| Formula | Space group | Functional | Result |
|---|---|---|---|
| Hf4NiPd7Pb4 | P-43m | HSE06 | unit-cell volume (16 atoms) 288.1 Å³; volume per atom 18.01 Å³ |
| cubic SnK2Cl6 | - | LDA | unit-cell volume 900.6 Å³; number of atoms in the cell 36 |
| Zr4AsP7 | Pm | PBEsol | unit-cell volume 199.2 Å³; number of atoms in the cell 12; volume per atom 16.60 Å³ |
| RhIn | C2/m | r2SCAN | unit-cell volume (Z = 4) 136.2 Å³; volume per atom 17.03 Å³ |
| Ta2FePtSn2 | P-4m2 | r2SCAN | unit-cell volume (6 atoms) 112.8 Å³ |
| LuErTe2 | R-3m | r2SCAN | unit-cell volume (hexagonal axes, Z = 3) 333.6 Å³ |
| rock-salt LiF | - | PBE | unit-cell volume (8 atoms) 66.91 Å³ |
| ZnPd3 | Pm-3m | LDA | unit-cell volume (Z = 1) 55.40 Å³; volume per atom 13.85 Å³ |
| C15 ZrCo2 | Fd-3m | HSEsol | unit-cell volume 349.9 Å³; number of atoms in the cell 24 |
| C15 Co2Hf | Fd-3m | r2SCANh | unit-cell volume 331.9 Å³; number of formula units Z 8 |
| InRuSc | I4mm | r2SCAN | unit-cell volume (Z = 2) 108.5 Å³ |
| PaPt2Ga | P63/mmc | r2SCAN | unit-cell volume (8 atoms) 151.6 Å³ |